1. Ba3B10O17Br2 (C2/c, monoclinic): r²SCAN shifted to the HSE06 gap long-wavelength index of refraction 1.68, high-frequency dielectric constant ε_∞ 2.82, n at 589 nm 1.70, long-wavelength birefringence 0.031, 589 nm birefringence 0.031, Abbe number 54
2. CsLaHgTe3 (Cmcm, orthorhombic): r²SCAN+rVV10 shifted to the HSE06 gap long-wavelength index of refraction 2.63, high-frequency dielectric constant ε_∞ 6.92, n at 589 nm 3.06, long-wavelength birefringence 0.194, 589 nm birefringence 0.303, photon energy hν at the 1 per micron onset of direct absorption 1.99 eV
3. C12H8FeN4S2 (C2/c): r²SCAN+rVV10 shifted to the HSE06 gap long-wavelength index of refraction 2.06, high-frequency dielectric constant ε_∞ 4.26, n at 589 nm 2.26, long-wavelength birefringence 0.519, 589 nm birefringence 0.688, photon energy hν at the 1 per micron onset of direct absorption 2.45 eV
4. Tl3PrY2Te6 (C2/m): r²SCAN+rVV10 shifted to the HSE06 gap long-wavelength index of refraction 2.99, high-frequency dielectric constant ε_∞ 8.95, n at 589 nm 3.51, long-wavelength birefringence 0.053, 589 nm birefringence 0.054, photon energy hν at the 1 per micron onset of direct absorption 2.26 eV
5. Cu3VTe2Se2 (Cmm2, orthorhombic): r²SCAN shifted to the HSE06 gap long-wavelength index of refraction 3.10, high-frequency dielectric constant ε_∞ 9.60, n at 589 nm 4.49, long-wavelength birefringence 0.151, 589 nm birefringence 0.241, photon energy hν at the 1 per micron onset of direct absorption 1.79 eV
6. K4GeBr6 (P4/mnc, tetragonal): r²SCAN+rVV10 shifted to the HSE06 gap long-wavelength index of refraction 1.88, high-frequency dielectric constant ε_∞ 3.55, n at 589 nm 1.95, long-wavelength birefringence 0.036, 589 nm birefringence 0.043, Abbe number 17
7. Cs2RbMoBr6 (Fm-3m): r²SCAN+U+rVV10 shifted to the HSE06 gap long-wavelength index of refraction 1.81, high-frequency dielectric constant ε_∞ 3.26, n at 589 nm 1.86, Abbe number 22, photon energy hν at the 1 per micron onset of direct absorption 4.33 eV, calculated blueshift of the absorption onset from the bandgap 0.81 eV
8. MgCd5As2Cl6 (P-3m1, trigonal): r²SCAN+rVV10 shifted to the HSE06 gap long-wavelength index of refraction 2.15, high-frequency dielectric constant ε_∞ 4.61, n at 589 nm 2.26, long-wavelength birefringence 0.070, 589 nm birefringence 0.075, Abbe number 12